DFT results

DFT-PBEsol gives tetragonal MnNiPt$_6$ intermetallic (space group I4/mmm, #139) a volume of the conventional unit cell of 226.1 Å³ and a number of atoms in the cell of 16.
DFT-PBEsol predicts that cubic IrPb$_2$ intermetallic (space group Fm$\bar{3}$m, #225) has a volume of the conventional unit cell (12 atoms) of 285.4 Å³.
DFT-PBEsol gives cubic LiRuAl$_2$ intermetallic (space group Fm$\bar{3}$m, #225) a volume of the conventional unit cell (16 atoms) of 213.8 Å³.
DFT-PBEsol gives rhombohedral indium vanadium oxide (InVO$_2$) (space group R$\bar{3}$m, #166) a volume of the conventional unit cell (hexagonal axes, 12 atoms) of 154.8 Å³.
DFT-r2SCAN gives tetragonal Ga$_5$AsSb$_4$ (space group I$\bar{4}$m2, #119) a volume of the conventional unit cell of 551.4 Å³ and a number of atoms in the cell of 20.
r²SCAN+D3 predicts that A15 Nb$_3$Pb (space group Pm$\bar{3}$n, #223) has a volume of the conventional unit cell (8 atoms) of 150.8 Å³.
DFT-r2SCAN predicts that MnFe2Ni3 (space group P4/nmm) (remark: doubtful: it relaxed to a cell whose proportions differ from the given one's by over 8%) has a volume of the conventional unit cell of 139.6 Å³ and a number of formula units Z of 2.
DFT-HSE06 gives orthorhombic La$_2$Zn$_4$AlGa$_3$ intermetallic (space group C222, #21) a volume of the conventional unit cell of 397.5 Å³ and a number of atoms in the cell of 20.
DFT-r2SCAN gives trigonal lanthanum yttrium gallium oxide (LaYGa$_2$O$_6$) (space group P31m, #157) a volume of the conventional unit cell of 394.8 Å³, a number of formula units Z of 3 and a volume per atom of 13.16 Å³.
r²SCAN+U gives orthorhombic CuFeTeO$_5$F (space group Pna2$_1$, #33) a volume of the conventional unit cell of 392.0 Å³ and a number of atoms in the cell of 36.
r²SCAN+rVV10 gives monoclinic GaSiSb (space group Pm, #6) a volume of the conventional unit cell (Z = 24) of 1845 Å³.
DFT-PBEsol gives SrCaRu2O6 (space group I-42m) a volume of the conventional unit cell of 231.4 Å³, a number of atoms in the cell of 20 and a volume per atom of 11.57 Å³.
PET-OMat-S (machine-learned potential) gives tetragonal SiSn (space group I$\bar{4}$m2, #119) a volume of the conventional unit cell of 87.88 Å³ and a number of atoms in the cell of 4.
DFT-r2SCAN gives Sr2ZrSnO6 (space group P4/mbm) a volume of the conventional unit cell (Z = 2) of 272.8 Å³.
DFT-r2SCAN predicts that GdVO4 (space group I41/a) has a volume of the conventional unit cell of 292.3 Å³, a number of formula units Z of 4 and a volume per atom of 12.18 Å³.
DFT-PBEsol predicts that monoclinic cobalt nickel platinum silicide (CoNiPt$_6$Si$_8$) (space group Cm, #8) has a volume of the conventional unit cell (Z = 2) of 449.6 Å³.